Computed values

Crystal	Symmetry	Theory	Reflectance at 450 nm [%]	Reflectance at 550 nm [%]	Reflectance at 633 nm [%]	Reflectance at 650 nm [%]
SrRhPdSn2	P4/nmm	DFT (r2SCAN)	39	61	61	62
Fe13Si3	Pm-3m	DFT (r2SCAN)	53	57	59	58